{"compound": "CdI2-type zirconium diselenide", "method": "PBEsol, with HSE06's band energies", "weighted electron mobility μ(m*_DOS/me)^(3/2) [cm2/V·s]": 91, "c-axis electron mobility (tetragonal, trigonal or hexagonal) [cm2/V·s]": 28}